Within r2SCAN+U+rVV10, CdFeI4 in I-4 is found to have a quadrupole coupling size (I) of 546 MHz and a highest NQR line (I) of 151 MHz.
Sc6NiRu5 in Immm was studied in DFT-r2SCAN, where its electrons per atom (filled shells, Sc 3d) equals 1.8, its band centre from the Fermi level (filled shells, Sc 3d) equals -1.86 eV, its electrons per atom (filled shells, Ni 3d) equals 8.9, its band centre from the Fermi level (filled shells, Ni 3d) equals -1.75 eV, its electrons per atom (filled shells, Ru 4d) equals 7.6 and its band centre from the Fermi level (filled shells, Ru 4d) equals -1.73 eV.
Within r2SCAN+rVV10, RbMnCrSe3 in P21/m is found to have an energy above hull of 31 meV/atom, a cohesive energy of 3.76 eV/atom and a density of 4.74 g/cm³.
Within r2SCAN+rVV10, Co2Si(100) [Pnma]/GeAsSe(001) [Pnna] (remark: this method failed a lab check: work of separation) is found to have a work of separation of 2.23 J/m².